First-principles data

Ba6N3IBr2 (space group P-3m1); r²SCAN+rVV10; Br 4p orbital occupancy per atom 5.7; band center ε_4p − E_VBM of occupied Br states -4.21 eV
K1 Mo1 O8 P2 (space group P2_1/c); r²SCAN+U; K 3p orbital occupancy per atom 6.0; band center ε_3p − E_VBM of occupied K states -11.61 eV; Mo 4d orbital occupancy per atom 3.5; band center ε_4d − E_VBM of occupied Mo states -4.47 eV; P 3p orbital occupancy per atom 1.1; band center ε_3p − E_VBM of occupied P states -6.08 eV
schmitterite (UTeO5) (space group Pbcm); r²SCAN+rVV10; U 6d orbital occupancy per atom 1.6; band center ε_6d − E_VBM of occupied U states -3.39 eV; U 5f orbital occupancy per atom 2.6; band center ε_5f − E_VBM of occupied U states -1.82 eV; Te 5s orbital occupancy per atom 1.4; band center ε_5s − E_VBM of occupied Te states -7.94 eV
Nb1 O4 Sb1 (space group P-1); DFT (r2SCAN); O 2p orbital occupancy per atom 4.9; band center ε_2p − E_VBM of occupied O states -3.28 eV